| Crystal | Symmetry | Theory | Result |
|---|---|---|---|
| triclinic Au<sub>9</sub>InSn<sub>2</sub> | P-1 | r2SCAN | field gradient Vzz (In) 12.6 ×10²¹ V/m²; field gradient's asymmetry (In) 0.18; quadrupole coupling size (In) 235 MHz; highest NQR line (In) 39.0 MHz; field gradient's asymmetry (Sn) 1 |
| orthorhombic KLiThS<sub>3</sub> | Cmcm | r²SCAN+rVV10 | field gradient Vzz (K) 0.141 ×10²¹ V/m²; field gradient's asymmetry (K) 0.41; quadrupole coupling size (K) 0.205 MHz; highest NQR line (K) 0.105 MHz; field gradient Vzz (Li) -0.053 ×10²¹ V/m²; field gradient's asymmetry (Li) 0.72 |
| tetragonal La<sub>2</sub>PtCu<sub>3</sub>Ge<sub>4</sub> | P-4m2 | r2SCAN | field gradient Vzz (La) -1.57 ×10²¹ V/m²; field gradient's asymmetry (La) 0.58; quadrupole coupling size (La) 7.81 MHz; highest NQR line (La) 1.62 MHz |
| monoclinic Ba<sub>4</sub>AuSn | C2/c | r2SCAN | field gradient Vzz (Sn) 7.53 ×10²¹ V/m² |
| cubic Co<sub>3</sub>Ga<sub>7</sub> | Im-3m | r2SCAN | field gradient Vzz (Co) 1.88 ×10²¹ V/m²; field gradient's asymmetry (Co) 0.00; quadrupole coupling size (Co) 19.1 MHz; highest NQR line (Co) 4.10 MHz |
| rhombohedral AgCoF<sub>3</sub> | R-3c | r²SCAN+U | field gradient Vzz (Ag) 5.91 ×10²¹ V/m²; field gradient's asymmetry (Ag) 0.00; field gradient Vzz (Co) 9.26 ×10²¹ V/m²; field gradient's asymmetry (Co) 0.00; quadrupole coupling size (Co) 94.0 MHz; highest NQR line (Co) 20.1 MHz |
| cubic Cs<sub>2</sub>CaHgCl<sub>6</sub> | Fm-3m | r²SCAN+rVV10 | field gradient Vzz (Cs) 0.00 ×10²¹ V/m²; field gradient Vzz (Ca) 0.00 ×10²¹ V/m²; field gradient Vzz (Hg) 0.00 ×10²¹ V/m²; field gradient Vzz (Cl) 9.46 ×10²¹ V/m²; field gradient's asymmetry (Cl) 0.00; quadrupole coupling size (Cl) 18.7 MHz |
| cubic NiPSe | P2<sub>1</sub>3 | r2SCAN | field gradient Vzz (Se) 13.7 ×10²¹ V/m²; field gradient's asymmetry (Se) 0.00 |
| monoclinic Ag<sub>6</sub>AuZn<sub>2</sub> | C2/m | r2SCAN | field gradient Vzz (Zn) 2.15 ×10²¹ V/m²; field gradient's asymmetry (Zn) 0.34; quadrupole coupling size (Zn) 6.34 MHz; highest NQR line (Zn) 1.86 MHz |
| hexagonal Hf<sub>3</sub>IrAl<sub>3</sub>Ge<sub>2</sub> | P-62m | r2SCAN | field gradient Vzz (Al) -2.41 ×10²¹ V/m²; field gradient's asymmetry (Al) 0.36 |
| Y3RhSn3 | C2/m | r2SCAN | field gradient Vzz (Rh) 6.08 ×10²¹ V/m²; field gradient's asymmetry (Rh) 0.54 |
| monoclinic Rh<sub>2</sub>PtSn<sub>4</sub> | C2/m | r2SCAN | field gradient Vzz (Rh) 5.40 ×10²¹ V/m²; field gradient's asymmetry (Rh) 0.28 |